Q: What does SevenNet-0 (machine-learned potential) give for trigonal KRuF$_{6}$ in P312?
A: The cell volume (Z = 1) is 157.7 Å³.